We ran r2SCAN+rVV10 on Ba8As5S [I-4] and found that its conventional cell volume is 959.6 Å³ and its number of formula units Z is 2.
We ran HSE on In2Al3As3Sb2 [I-4m2] and found that its volume of the unit cell is 551.5 Å³, its number of formula units Z is 2 and its volume per atom is 27.57 Å³.
When CsRbSc4Hf6N12 [P2/m] is calculated with r²SCAN, the volume of the conventional unit cell is 314.9 Å³, the number of formula units Z is 1 and the volume per atom is 13.12 Å³.
When Ta4NbMoC3 [P3m1] is calculated with r2SCAN+SOC, the unit cell volume is 122.5 Å³ and the number of formula units Z is 1.
When Hf3ZrN4 [Pm-3m] is calculated with PET-OMAD-S (machine-learned potential), the volume of the unit cell is 91.73 Å³ and the number of formula units Z is 1.
We ran r²SCAN on BaB2O4 (barium borate) [Pbcn] and found that its volume of the unit cell (28 atoms) is 394.8 Å³ and its volume per atom is 14.10 Å³.
We ran PBEsol+D3(BJ) on Sr3AlO [Pm-3m] and found that its cell volume V is 128.7 Å³ and its number of atoms in the cell is 5.
When Sr4Ni [Cmce] is calculated with r2SCAN+rVV10, the cell volume V is 878.0 Å³ and the number of formula units Z is 4.
When Li4SeS [P4/mmm] is calculated with GGA-PBE, the cell volume is 100.8 Å³, the number of formula units Z is 1 and the volume per atom is 16.81 Å³.
We ran SCAN+rVV10 on SnPbSi2CGe3 [Cm] and found that its volume of the unit cell is 347.2 Å³ and its number of atoms in the cell is 16.
When NaGeSi2As3 [P6_3] is calculated with r²SCAN, the unit cell volume is 309.0 Å³ and the number of formula units Z is 2.
We ran r2SCAN+rVV10 on Bi2SbTe [R-3m] and found that its cell volume (hexagonal axes) is 388.1 Å³ and its number of atoms in the cell is 12.
We ran r²SCAN on RuNiGe2 [Pmn2_1] and found that its unit cell volume (Z = 2) is 112.8 Å³.
When SnGe3Te4 [Cmmm] is calculated with GGA-PBE, the unit cell volume is 456.8 Å³ and the number of atoms in the cell is 16.
When Ag2VO2(PO4) (silver vanadium phosphorus oxide) [C2/m] is calculated with r²SCAN, the volume of the unit cell (40 atoms) is 488.0 Å³ and the volume per atom is 12.20 Å³.
We ran BEEF-vdW on Zr4N3 [C2/m] and found that its unit cell volume (Z = 2) is 195.8 Å³.
We ran LDA on zinc blende cadmium telluride [F-43m] and found that its cell volume is 268.4 Å³ and its number of formula units Z is 4.
When SrPtO3 [Pbca] is calculated with r²SCAN, the cell volume V (40 atoms) is 558.4 Å³.
When InGa2AlSb4 [R3m] is calculated with PET-MAD-S 1.6 (machine-learned potential), the volume of the unit cell (hexagonal axes) is 733.7 Å³ and the number of formula units Z is 3.
We ran GGA-PBEsol on Sr2PI [R-3m] and found that its cell volume V (hexagonal axes, Z = 3) is 401.2 Å³.
We ran r2SCAN+U on Ba4CaCu2V4F28 [C2] and found that its cell volume (78 atoms) is 1099 Å³.
We ran r2SCAN+rVV10 on NaCa2N6 [I4/mmm] and found that its unit cell volume is 223.7 Å³ and its number of atoms in the cell is 18.
When BaSrIn2I6 [R3] is calculated with GGA-PBEsol, the unit cell volume (hexagonal axes, 30 atoms) is 1409 Å³.
We ran GGA-PBEsol on InP (indium(III) phosphide) [Pa-3] and found that its unit cell volume (Z = 8) is 368.5 Å³ and its volume per atom is 23.03 Å³.
When PtMoS4 [P-6m2] is calculated with GFN1-xTB (tight binding) (remark: doubtful: it relaxed to a cell whose proportions differ from the given one's by over 8%), the unit-cell volume (6 atoms) is 102.8 Å³.
When NiGePoO [P4/nmm] is calculated with r2SCAN+rVV10, the unit cell volume is 150.7 Å³ and the number of formula units Z is 2.
We ran r²SCAN on Co3ZnGa2 [P4/mmm] and found that its cell volume is 68.69 Å³, its number of atoms in the cell is 6 and its volume per atom is 11.45 Å³.
When SrAg2GaGe [I4mm] is calculated with r²SCAN, the cell volume V (Z = 2) is 216.1 Å³ and the volume per atom is 21.61 Å³.
When Cu2CrScO4 [C2/m] is calculated with r²SCAN, the unit cell volume is 188.9 Å³, the number of atoms in the cell is 16 and the volume per atom is 11.81 Å³.
When ScZr2TaO8 [I-42m] is calculated with r²SCAN, the unit cell volume is 267.1 Å³ and the number of atoms in the cell is 24.
When ScTaO4 (scandium tantalate) [I-4m2] is calculated with GGA-PBEsol, the unit-cell volume (Z = 2) is 157.4 Å³.
We ran r²SCAN on Al4Nb3O13F [P3] and found that its cell volume V is 213.4 Å³, its number of atoms in the cell is 21 and its volume per atom is 10.16 Å³.